## TiCrF6 (P-1)
r2SCAN+U results
isochoric heat capacity (50 K): 23.2 J/(mol K)
isochoric heat capacity (100 K): 70.4 J/(mol K)
isochoric heat capacity (200 K): 132.8 J/(mol K)
isochoric heat capacity (298 K): 161.6 J/(mol K)
isochoric heat capacity (600 K): 188.8 J/(mol K)
isochoric heat capacity (1000 K): 195.2 J/(mol K)